antiperovskite Sc3AlC [Pm-3m, No. 221] by DFT-PBEsol → a-axis length 4.471 Å, density 3.230 g/cc, mean nearest-neighbour distance 2.421 Å; vs experimental value: a = 4.48 Å (perovskite)
SrAu4Tl [F-43m, No. 216] by PBEsol with the coupling to phonons → electronic specific heat coefficient γ 20.92 mJ/(mol K²)
RhAgCu2 [P3m1, No. 156] by DFT-r2SCAN → enthalpy of formation 0.14 eV atom⁻¹
Ru2SeS3 [P2_1, No. 4] by DFT-r2SCAN → enthalpy of formation -0.63 eV atom⁻¹